## SiP2Se6 in R3
r2SCAN+rVV10 results
B/G ratio: 1.50
compressional wave velocity: 3.34 km/s
shear sound velocity: 1.98 km/s
v_m: 2.20 km/s
T_Debye: 226 K
minimum lattice thermal conductivity: 0.48 W m-1 K-1

## orthorhombic Cu2SF in Imma
r²SCAN results
remark: metallic, and in good metals electrons carry most of the heat
B/G ratio: 2.95
compressional wave velocity: 3.76 km/s
shear sound velocity: 1.82 km/s
v_m: 2.04 km/s
T_Debye: 253 K
minimum lattice thermal conductivity: 0.71 W m-1 K-1

## Mg3Zn8Sn in P3m1
r²SCAN results
remark: metallic, and in good metals electrons carry most of the heat
B/G ratio: 3.12
compressional wave velocity: 4.17 km/s
shear sound velocity: 1.98 km/s
v_m: 2.22 km/s
T_Debye: 259 K
minimum lattice thermal conductivity: 0.69 W m-1 K-1

## orthorhombic Ca6PdAu5 in Cmmm
r²SCAN results
remark: metallic, and in good metals electrons carry most of the heat
B/G ratio: 2.49
compressional wave velocity: 3.30 km/s
shear sound velocity: 1.69 km/s
v_m: 1.89 km/s
T_Debye: 198 K
minimum lattice thermal conductivity: 0.46 W m-1 K-1

## cubic Fe4RhPd in F-43m
r²SCAN results
remark: metallic, and in good metals electrons carry most of the heat
B/G ratio: 2.34
compressional wave velocity: 5.62 km/s
shear sound velocity: 2.93 km/s
v_m: 3.28 km/s
T_Debye: 417 K
minimum lattice thermal conductivity: 1.2 W m-1 K-1

## monoclinic Sr2BiRuO6 in P21/c
r²SCAN results
B/G ratio: 2.43
compressional wave velocity: 5.61 km/s
shear sound velocity: 2.89 km/s
v_m: 3.24 km/s
T_Debye: 398 K
minimum lattice thermal conductivity: 1.1 W m-1 K-1

## trigonal YCuZnAs2 in P3m1
r²SCAN results
B/G ratio: 2.43
compressional wave velocity: 4.63 km/s
shear sound velocity: 2.38 km/s
v_m: 2.67 km/s
T_Debye: 295 K
minimum lattice thermal conductivity: 0.72 W m-1 K-1

## monoclinic Sc6As2P3S in C2/m
r²SCAN results
remark: metallic, and in good metals electrons carry most of the heat
B/G ratio: 1.43
compressional wave velocity: 7.00 km/s
shear sound velocity: 4.22 km/s
v_m: 4.66 km/s
T_Debye: 518 K
minimum lattice thermal conductivity: 1.2 W m-1 K-1

## Ba2MgTeO6 in Fm-3m
r²SCAN results
B/G ratio: 1.58
compressional wave velocity: 6.01 km/s
shear sound velocity: 3.52 km/s
v_m: 3.90 km/s
T_Debye: 488 K
minimum lattice thermal conductivity: 1.3 W m-1 K-1

## orthorhombic rubidium triiodide in Pnma
r2SCAN+rVV10 results
B/G ratio: 2.14
compressional wave velocity: 2.05 km/s
shear sound velocity: 1.10 km/s
v_m: 1.23 km/s
T_Debye: 105 K
minimum lattice thermal conductivity: 0.19 W m-1 K-1

## orthorhombic CaMgSnO4 in Imma
r²SCAN results
B/G ratio: 3.18
compressional wave velocity: 6.41 km/s
shear sound velocity: 3.02 km/s
v_m: 3.40 km/s
T_Debye: 430 K
minimum lattice thermal conductivity: 1.2 W m-1 K-1

## tetragonal Nb8PdSi2Sb4 in I-42m
r²SCAN results
remark: metallic, and in good metals electrons carry most of the heat
B/G ratio: 2.03
compressional wave velocity: 5.60 km/s
shear sound velocity: 3.06 km/s
v_m: 3.41 km/s
T_Debye: 385 K
minimum lattice thermal conductivity: 0.94 W m-1 K-1

## orthorhombic Y4IrGa3 in Pmm2
r²SCAN results
remark: metallic, and in good metals electrons carry most of the heat
B/G ratio: 2.29
compressional wave velocity: 4.29 km/s
shear sound velocity: 2.25 km/s
v_m: 2.52 km/s
T_Debye: 263 K
minimum lattice thermal conductivity: 0.60 W m-1 K-1

## tetragonal Zr9In2Sn in P4/mmm
r²SCAN results
remark: metallic, and in good metals electrons carry most of the heat
B/G ratio: 1.95
compressional wave velocity: 4.86 km/s
shear sound velocity: 2.68 km/s
v_m: 2.98 km/s
T_Debye: 316 K
minimum lattice thermal conductivity: 0.72 W m-1 K-1

## rhombohedral magnesium aluminate in R3m
r²SCAN results
B/G ratio: 1.83
compressional wave velocity: 9.82 km/s
shear sound velocity: 5.52 km/s
v_m: 6.14 km/s
T_Debye: 866 K
minimum lattice thermal conductivity: 2.6 W m-1 K-1
expt.: MgAl2O4 (Fd-3m): Debye temperature 863 K (298 K, from elastic constants); MgAl2O4 (spinel, Fd-3m): longitudinal speed of sound 9.956 km/s (single crystal, 298 K, natural ordered spinel, isotropic average from single-crystal elastic constants, resonant ultrasound), transverse speed of sound 5.65 km/s (isotropic polycrystalline average)

## orthorhombic ZnMn3F8 in C222
r2SCAN+U results
B/G ratio: 2.87
compressional wave velocity: 4.48 km/s
shear sound velocity: 2.18 km/s
v_m: 2.45 km/s
T_Debye: 299 K
minimum lattice thermal conductivity: 0.83 W m-1 K-1